PET-OMAD-S (machine-learned potential) predicts that SiGe (Imm2) has a unit cell volume of 424.4 Å³ and a number of formula units Z of 10.
DFT (PBEsol) gives Cd$_2$SeTe (P3m1) a unit cell volume (4 atoms) of 124.3 Å³ and a volume per atom of 31.08 Å³.
DFT (PBE) gives B$_5$CV$_4$ (Cmcm) a unit cell volume (40 atoms) of 334.0 Å³ and a volume per atom of 8.350 Å³.
DFT (PBEsol) predicts that hexagonal MoP has a unit-cell volume of 28.29 Å³, a number of formula units Z of 1 and a volume per atom of 14.14 Å³.
DFT (r2SCAN) predicts that zinc-blende AsGa (F$\bar{4}$3m) has a unit cell volume (Z = 4) of 181.9 Å³.
r2SCAN+rVV10 gives K3LaY2Se6 (C2/m) a unit-cell volume of 711.6 Å³ and a number of atoms in the cell of 24.
PET-OMat-S (machine-learned potential) predicts that Rh$_3$V (P6$_3$/mmc) has a unit cell volume of 109.6 Å³ and a number of formula units Z of 2.
SevenNet-l3i5 (machine-learned potential) gives L10 NiFe (P4/mmm) a cell volume V (Z = 1) of 22.52 Å³ and a volume per atom of 11.26 Å³.
DFT (PBEsol) gives GePt$_2$Si (Pmn2$_1$) a conventional cell volume of 124.2 Å³, a number of formula units Z of 2 and a volume per atom of 15.53 Å³.
RPBE predicts that CuAu-ordered AlGaN$_2$ has a unit cell volume of 45.83 Å³, a number of atoms in the cell of 4 and a volume per atom of 11.46 Å³.
DFT (r2SCAN) gives chalcopyrite LiInS2 (I-42d) a cell volume (16 atoms) of 365.3 Å³ and a volume per atom of 22.83 Å³.
DFT (LDA) predicts that AlNaSe$_3$SnTe (P1) has a unit cell volume (Z = 1) of 203.6 Å³.